When MoRhSi2 [P2_1] is calculated with DFT-r2SCAN, the volume is 14 Å3/atom.
We ran DFT-r2SCAN on AgZnGaSe3 [Cm] and found that its volume is 24 Å3/atom.